Computed values

We ran SevenNet-l3i5 (machine-learned potential) on Al3MgBa (I-4m2, No. 119) (+2% uniaxial strain along [100]) and found that its energy relative to the unstrained structure is 1.382 meV atom⁻¹ and its axial stress under uniaxial loading (tensile positive) is 0.880 GPa.
We ran r2SCAN on a neutral O vacancy (next to 1 Ge and 2 Hf) in Hf2SnGeO8 (P2/m) (24-atom cell) and found that its average outward breathing displacement of the defect's nearest neighbours is -0.015 angstrom and its maximum change in position of a host atom is 0.253 angstrom.
We ran r2SCAN on La3In2Al (P-3m1) and found that its ε2^inter(0.5 eV) is 9.3, its ε2^inter(0.75 eV) is 30, its ε2^inter(1 eV) is 52, its ε2^inter(1.25 eV) is 48, its ε2^inter(1.5 eV) is 38 and its ε2^inter(2 eV) is 21.
We ran r2SCAN on a (20-1)-oriented surface of Pb2SO4F2 (C2/c, No. 15) (O2F termination above Pb) and found that its mean tensile surface stress (τ11 + τ22)/2 is 0.7 N/m.
When TaZrCa2N4 (P2/m, No. 10) is calculated with r2SCAN (remark: metallic, and in good metals electrons carry most of the heat), the K/μ is 1.32, the longitudinal elastic wave velocity (vl) is 7.61 km s⁻¹, the shear sound velocity is 4.67 km s⁻¹, the Debye velocity is 5.15 km s⁻¹, the Debye temp. is 659 K and the minimal lattice thermal conductivity (k_min) is 1.7 W/m·K.
We ran r2SCAN on In7Mg5Sr (Imm2, No. 44) (remark: metallic, and in good metals electrons carry most of the heat) and found that its K/μ is 2.28, its longitudinal elastic wave velocity (vl) is 3.60 km s⁻¹, its shear sound velocity is 1.89 km s⁻¹, its Debye velocity is 2.12 km s⁻¹, its Debye temp. is 216 K and its minimal lattice thermal conductivity (k_min) is 0.48 W/m·K.
When GaLa2 (Pnma, No. 62) is calculated with r2SCAN (remark: metallic, and in good metals electrons carry most of the heat), the K/μ is 2.19, the longitudinal elastic wave velocity (vl) is 3.20 km s⁻¹, the shear sound velocity is 1.71 km s⁻¹, the Debye velocity is 1.91 km s⁻¹, the Debye temp. is 184 K and the minimal lattice thermal conductivity (k_min) is 0.39 W/m·K.
We ran HSE06 on Cd2SnGeAs4 (I-42m) and found that its calculated band gap is 0.00 eV.
When the (001) surface of MoTe2 (Cmce) (ending in Te over Mo, pattern: 2 of 2 that end so, from the bulk band edges) is calculated with r2SCAN+rVV10, the surface ionization energy is 5.00 eV. In the lab, MoTe2 (P63/mmc) shows a surface ionisation energy of 4.9 eV ((0001) face, photoemission).
We ran r2SCAN on a (010)-oriented surface of Ga2Rh4La3Si2 (Immm, No. 71) (Ga2Rh4La3Si2 termination above Ga2Rh4La3Si2) and found that its surface energy γ is 1.42 J m-2.
We ran r2SCAN on the (100) surface of Hg3STe2 (Imm2) (4.5 Å film) and found that its calculated band gap is 1.57 eV.
When defect chalcopyrite Ga2CdTe4 is calculated with r2SCAN+rVV10, the distance between the nearest gallium and tellurium atoms is 2.63 angstrom and the distance between the nearest cadmium and tellurium atoms is 2.82 angstrom.
We ran r2SCAN on Na2Te4O9 (P-1, No. 2) and found that its 11 component of the elastic stiffness tensor in Voigt notation is 113 GPa, its 12 component of the elastic stiffness tensor in Voigt notation is 14.3 GPa, its 13 component of the elastic stiffness tensor in Voigt notation is 18.1 GPa, its 22 component of the elastic stiffness tensor in Voigt notation is 50.1 GPa, its 23 component of the elastic stiffness tensor in Voigt notation is 15.0 GPa and its 33 component of the elastic stiffness tensor in Voigt notation is 59.6 GPa.
When Pa3Ce3LiS8 (R-3m, No. 166) is calculated with r2SCAN, the magnetization M is 0.44 Bohr magnetons per atom.
We ran r2SCAN on CoLa5Ge2 (Pnma, No. 62) and found that its calculated band gap is 0.00 eV.
We ran HSE06+SOC on holes in SbO2F (Cc) (remark: The holes are so heavy that they may hop rather than move in bands, which the calculation assumes) and found that its maximum power factor per unit relaxation time (PF/τ) at room temperature is 17 ×10¹⁰ W/(m K² s), its maximum power factor per unit relaxation time (PF/τ) at 600 K is 21 ×10¹⁰ W/(m K² s) and its maximum power factor per unit relaxation time (PF/τ) at 900 K is 20 ×10¹⁰ W/(m K² s).
We ran r2SCAN on AuPtMg4 (R-3m, No. 166) and found that its resistivity–mean free path product along the worst axis is 14.3 ×10⁻¹⁶ Ω m².
When holes in MgGeP2 (I-42d) is calculated with HSE06+SOC, the maximum power factor per unit relaxation time (PF/τ) at room temperature is 12 ×10¹⁰ W/(m K² s), the maximum power factor per unit relaxation time (PF/τ) at 600 K is 39 ×10¹⁰ W/(m K² s) and the maximum power factor per unit relaxation time (PF/τ) at 900 K is 63 ×10¹⁰ W/(m K² s).
When the interface of Al0.4375Ga0.5625As0.4375Sb0.5625 with In0.5625Al0.125Ga0.3125As, pseudomorphic on InP(001) is calculated with HSE06+SOC, the conduction-band offset (In0.5625Al0.125Ga0.3125As minus Al0.4375Ga0.5625As0.4375Sb0.5625) is -0.825 eV, the valence-band offset (Al0.4375Ga0.5625As0.4375Sb0.5625 minus In0.5625Al0.125Ga0.3125As) is 0.312 eV, the calculated energy gap of Al0.4375Ga0.5625As0.4375Sb0.5625 is 1.284 eV and the calculated energy gap of In0.5625Al0.125Ga0.3125As is 0.771 eV.
When the CrO2(101)/Ta2Te3(20-1) interface, lattice match 2 is calculated with r2SCAN+rVV10, the W_sep is 0.361 J m-2, the smallest cross-interface atomic separation is 2.84 angstrom and the work function difference (CrO2 minus Ta2Te3) is 1.11 eV.
We ran r2SCAN on perovskite ScYO3 and found that its incompressibility is 178 GPa.
When Na2MnZr2Se6 (C2/m) is calculated with r2SCAN+rVV10, the distance to the convex hull is 10 meV atom⁻¹, the cohesion energy is 4.51 eV per atom and the calculated density is 4.70 g/cm3.
We ran PET-OMat-S (machine-learned potential) on CdZnGe2Bi4 (I-4, No. 82) and found that its incompressibility is 35 GPa.
We ran r2SCAN on SnPtTi (F-43m, No. 216) (on the lattice of TiPtGe) and found that its calculated band gap is 1.10 eV.